First-principles data

r2SCAN meta-GGA run on melt-quenched amorphous ZrO2, v_O defect, mean of the individual site values (remark: the same calculation in HSE06 failed its lab check; a learned potential made the glass) finished: charge-state transition level (+2/-1) referenced to the VBM = 3.57 eV, charge-state transition level (+1/-2) referenced to the VBM = 3.77 eV
r2SCAN meta-GGA run on BiNiSe (P2_13) finished: E_form = -0.25 eV atom⁻¹
r2SCAN meta-GGA run on ordered Cd0.8Zn0.2Se (R3m) (remark: signs depend on the cell's orientation) finished: frequency-doubling coefficient d33 = 43.4 pm/V, frequency-doubling coefficient d22 = -24.3 pm/V, frequency-doubling coefficient d31 = -15.5 pm/V
r2SCAN meta-GGA run on ordered Ba0.2Sr0.8 (R-3m) finished: E_form = -0.01 eV atom⁻¹
G₀W₀@r2SCAN run on wolframite-type indium tantalate, start: r²SCAN finished: minimum direct gap from r²SCAN-based G₀W₀ = 5.97 eV, difference between the direct and fundamental band gaps (G0W0 from r2SCAN) = 0.20 eV
DFT (PBEsol) run on BaInGa3 (I-4m2), +1% biaxial strain parallel to (001) finished: lowest optical phonon frequency at Γ (imaginary shown as negative) = 50.92 1/cm
r2SCAN+rVV10 and r2SCAN run on Cu2InGaTe4 (I-4) finished: max. thickness-shear k² = 0.0 %, max. e31,f (clamped film) = 0.03 C/m², maximum energy harvesting figure of merit = 0.01 GPa
r2SCAN meta-GGA run on LaRh2Al9 (I41/amd) finished: absorption cross section per unit volume of a small sphere in water from 400 to 700 nm = 12 μm²/μm³, absorption cross section per unit volume of a small sphere in water from 700 to 1350 nm = 4.1 μm²/μm³
HSE06 hybrid DFT run on RbTe (Pbam), Ca substituting for Rb, 1 in 16 finished: computed energy separation between the highest filled and lowest empty states = 0.133 eV, total spin magnetic moment of the cell = 1 μB, maximum local spin moment = 0.155 μB
r2SCAN meta-GGA run on Zr4ZnAlC2 (P-6m2) finished: unscreened Drude plasma energy = 3.77 eV, unscreened plasma energy (minimum over polarisation directions) = 1.75 eV, ħω of the lowest plasmon = 16.40 eV, solar-weighted absorptance of an optically thick sample = 48 %, light transmittance τ_v of a 10 nm layer = 39 %, hyperbolic spectral bandwidth Δ(ħω) = 0.00 eV
r2SCAN meta-GGA run on ordered Ca2MgSb1.5As0.5 (Cm) finished: lowest optical phonon frequency at Γ (imaginary shown as negative) = 65.62 1/cm, ⟨ε_∞⟩ = 8.665, direction-averaged n(0) = 2.944
r2SCAN meta-GGA run on LaNi3GaB (P6/mmm) finished: unscreened Drude plasma energy = 4.12 eV, unscreened plasma energy (minimum over polarisation directions) = 3.14 eV, ħω of the lowest plasmon = 14.23 eV, solar-weighted absorptance of an optically thick sample = 45 %, light transmittance τ_v of a 10 nm layer = 27 %, hyperbolic spectral bandwidth Δ(ħω) = 0.00 eV